compound  space group  system  theory  remark  result
La2Ag2O2TeS  P4mm  -  r²SCAN  -  mean Bader atomic volume of silver 19.2 Å3; mean Bader atomic volume of lanthanum 19.9 Å3; mean Bader atomic volume of oxygen 13.4 Å3; mean Bader atomic volume of tellurium 34.8 Å3; mean Bader atomic volume of sulfur 24.7 Å3
Y4Si2O7S3  I4_1/amd  N dopant on a S site, frac. coords [0.35, 0, 0], Wyckoff symbol 16f  r2SCAN with HSE06 band edges  -  acceptor ionization energy (0/-) 0.84 eV; (0/-) thermodynamic transition level below the conduction band edge 2.70 eV
Nb2Pd3Se8  Pbam  -  r²SCAN  -  bulk modulus 25 GPa
UTiSe4  P2/m  -  HSE  -  calculated band-gap energy 0.81 eV
C11H9Cl2N3O5  P-1  -  r2SCAN+rVV10  -  C 2p orbital occupancy per atom 2.7; centroid of the occupied C 2p PDOS (E_VBM = 0) -5.45 eV; H 1s orbital occupancy per atom 0.6; centroid of the occupied H 1s PDOS (E_VBM = 0) -5.91 eV; O 2p orbital occupancy per atom 4.4; centroid of the occupied O 2p PDOS (E_VBM = 0) -3.98 eV
EuCuBi  P63/mmc  -  r2SCAN+rVV10  -  Eu 5d orbital occupancy per atom 1.6; Eu 4f orbital occupancy per atom 6.9; normalized first moment of the occupied Eu 4f projected density of states about E_F -0.38 eV; Cu 3d orbital occupancy per atom 9.8; normalized first moment of the occupied Cu 3d projected density of states about E_F -3.27 eV; Bi 6s orbital occupancy per atom 1.6
BaAl2O(BO3)2  R32  H at an interstitial site, under the most favorable growth conditions for the defect  r2SCAN with HSE06 band edges  -  formation energy (charge +1, Fermi level at VBM) -2.21 eV; formation energy (charge -1, Fermi level at VBM) 5.54 eV
NaCd2OsO6  P2_1/c  -  r²SCAN  -  principal component of the electric field gradient at the sodium site -1.18 ×10²¹ V/m²; electric field gradient asymmetry η at the sodium nucleus 0.91; Na quadrupolar coupling constant C_Q (absolute value) 2.96 MHz; position of the highest-frequency peak in the sodium NQR spectrum 1.67 MHz; principal component of the electric field gradient at the cadmium site -9.38 ×10²¹ V/m²; electric field gradient asymmetry η at the cadmium nucleus 0.29
NiIn2SnO6  R3  -  r2SCAN+U  -  per-axis rms displacement of Ni atoms from equilibrium at 0 K 0.039 Å; per-axis rms displacement of In atoms from equilibrium at 0 K 0.032 Å; per-axis rms displacement of Sn atoms from equilibrium at 0 K 0.030 Å; per-axis rms displacement of O atoms from equilibrium at 0 K 0.053 Å
MnCo2Ga4  P4/mmm  -  r²SCAN  -  ΔE_f -0.19 eV per atom
Li2AgAsI6  R-3  -  HSE  -  a 7.290 Å; unit-cell edge length c 20.95 Å; density ρ 4.951 g/cm^3; average nearest-neighbour interatomic distance 2.905 Å; minimum first-shell distance around I 2.866 Å; maximum first-shell bond length around iodine 3.062 Å
amorphous La40O60 (at.%)  -  Mg dopant on a La site, average over sites  HSE  this method failed its lab check; a learned potential made the glass  acceptor ionization energy (0/-) 0.76 eV; (0/-) thermodynamic transition level below the conduction band edge 4.00 eV
NaBaP  F-43m  -  DFT-LDA  -  ΔE_f -0.79 eV per atom
Y2O2Se  P-3m1  -  HSE06+BSE  -  n(589 nm) with excitonic effects 2.357
La4C5Cl2  C2/m  -  r²SCAN  -  mean Bader atomic volume of lanthanum 21.7 Å3; mean Bader atomic volume of carbon 15.3 Å3; mean Bader atomic volume of chlorine 31.9 Å3
MgZrO3  Pnma  -  r²SCAN  -  elastic stiffness C44 94.0 GPa; elastic stiffness C55 90.7 GPa; elastic stiffness C66 73.0 GPa
Ra2ScNbO6  Fm-3m  -  r²SCAN  -  principal component of the electric field gradient at the radium site 0.00 ×10²¹ V/m²; principal component of the electric field gradient at the scandium site 0.00 ×10²¹ V/m²; principal component of the electric field gradient at the niobium site 0.00 ×10²¹ V/m²; principal component of the electric field gradient at the oxygen site 1.06 ×10²¹ V/m²; electric field gradient asymmetry η at the oxygen nucleus 0.00; O quadrupolar coupling constant C_Q (absolute value) 0.654 MHz
Cs2PbCrCl6  I4/m  -  r2SCAN+U+rVV10  -  m_e* (∥ ab) 4.1 m0
TiSiC2  P6_3mc  [0001], [11-20] shear strain component = +3.6%  HSE  -  calculated band-gap energy 1.87 eV
Ba3Ge2B6O16  P-1  neutral B vacancy, site 2i at 0.46 0.3 0.97, B-rich  r²SCAN  -  formation energy 8.83 eV
Na3MoO3F3  R3  -  r²SCAN  -  k²_max (thickness-shear mode) 2.9 %; maximum e_31,f 0.17 C/m2; maximum piezoelectric energy-harvesting figure of merit (FOM) 0.53 GPa
AuInSn4  I-4m2  -  r²SCAN  -  electronic density of states near the Fermi level (within about 0.2 eV) 0.533 states/eV per atom
Cs2RbBr3F6  C2/m  -  GGA-PBEsol  -  average electron effective mass 1.13 m0
LiCl(100) grown on CsS(011)  -  -  r2SCAN+rVV10  -  work of separation per unit area 0.175 J/m2; shortest film–substrate distance 3.57 Å; dipole potential step across the interface 0.554 eV
HfGeO4  Pmn2_1  -  DSH  -  calculated band-gap energy 4.62 eV
FeP3O9  Cc  -  r2SCAN+U, with HSE06's ε∞  -  ω_max(Γ) with LO–TO splitting 1329 1/cm; inverse effective dielectric constant (1/ε_∞ − 1/ε_0) 0.211
LuY7O12  I212121  -  HSE  -  calculated minimum direct energy gap 5.64 eV; calculated band gap including spin-orbit coupling 5.59 eV; calculated minimum direct band gap with spin-orbit coupling 5.62 eV
La2MoTe3O12  Pnma  -  r2SCAN + spin-orbit coupling  -  r2SCAN band gap with spin-orbit coupling 3.95 eV
Ba2SiO4  P2_1/m  B dopant on a Si site, 1/8 substitution  HSE  -  a 5.813 Å; lattice parameter b 5.730 Å; unit-cell edge length c 7.737 Å; ⟨d⟩ from the doped site to its 4 NNs 1.483 Å; volume change per atom -1.135 %
B1 PbS  -  -  r2SCAN+rVV10  -  Pb 6s orbital occupancy per atom 1.9; centroid of the occupied Pb 6s PDOS (E_VBM = 0) -7.45 eV; Pb 6p orbital occupancy per atom 1.5; S 3p orbital occupancy per atom 4.7; centroid of the occupied S 3p PDOS (E_VBM = 0) -2.77 eV
HfMnPt2  I4/mmm  -  GGA-PBEsol  -  magnetic moment 0.88 μB/atom
La2ScCo9  R-3m  -  r²SCAN  -  mean Bader effective charge Q_B of La 1.09 e; mean Bader effective charge Q_B of Sc 1.61 e; mean Bader effective charge Q_B of Co -0.42 e